Simulation summary

Q: What does DFT-r2SCAN give for Sr2Rh3ZnSn4 (P-4m2)?
A: The real dielectric function ε1(633 nm) is -4.4 and the ε″(633 nm) is 11.

Q: What does DFT (LDA) give for PbSi₄C (Imm2)?
A: The DOS near EF (about ±0.2 eV) is 0.284 states/eV per atom.